{"compound": "trigonal Pd3AuSn2", "space_group": "P-3m1, No. 164", "method": "PET-OMat-S (machine-learned potential)", "volume of the unit cell (6 atoms) [Å³]": 107.1}